mullite-type Bi2Al4O9
functional: r2SCAN+rVV10
shear modulus: 80 GPa
elastic modulus: 198 GPa

alpha-LiNH2 in I-4
functional: r2SCAN
shear modulus: 16.5 GPa
elastic modulus: 41.4 GPa
Poisson's ratio: 0.26
ρ: 1.22 g/cc
bulk modulus of elasticity: 28.6 GPa
universal anisotropy index A^U: 0.16
experiment: density = 1.18 g/cm³ (298 K)

hexagonal Mg15 Si1 in P-6m2
functional: r2SCAN
shear modulus: 18 GPa
elastic modulus: 47 GPa

tetragonal Mo4 Nb5 Ru1 in P4/mmm
functional: r2SCAN
shear modulus: 85.3 GPa
elastic modulus: 228 GPa
Poisson's ratio: 0.33
ρ: 9.54 g/cc
bulk modulus of elasticity: 230 GPa
universal anisotropy index A^U: 0.69

rhombohedral O12 Rb1 Zr6 in R-3
functional: r2SCAN
shear modulus: 47 GPa
elastic modulus: 125 GPa

weberite Pb2Sb2O7 in Ima2
functional: r2SCAN
shear modulus: 73 GPa
elastic modulus: 185 GPa

CaLaFeWO6 in P1
functional: r2SCAN+U
shear modulus: 56 GPa
elastic modulus: 151 GPa

triclinic C10H9CdNO8 in P-1
functional: r2SCAN+rVV10
shear modulus: 8.5 GPa
elastic modulus: 22.0 GPa
Poisson's ratio: 0.30
ρ: 2.26 g/cc
bulk modulus of elasticity: 14.6 GPa
universal anisotropy index A^U: 4.6